Calculated properties

Formula; Space group; Method; Result
FeCr₂SeS₃; Cm; r2SCAN+U and HSE06; elastic constant C46 -1.5 GPa
La₂Ga₃Al; Fmmm; DFT (r2SCAN); "elastic constant C44 55.4 GPa; elastic constant C55 62.3 GPa; elastic constant C66 55.6 GPa"
Mn₄RhS₈; C2/m; DFT (r2SCAN); "elastic constant C44 45.7 GPa; elastic constant C55 29.5 GPa; elastic constant C66 50.1 GPa; elastic constant C15 -8.1 GPa; elastic constant C25 -2.6 GPa; elastic constant C35 -11.2 GPa"
LaCoAl₂; Cmcm; DFT (r2SCAN); "elastic constant C11 173 GPa; elastic constant C12 59.6 GPa; elastic constant C13 70.3 GPa; elastic constant C22 72.5 GPa; elastic constant C23 47.9 GPa; elastic constant C33 128 GPa"